Calculated properties

CrGeAsO in Pmc2$_{1}$, no. 26 / r²SCAN / net magnetic moment: 0.00 μB/atom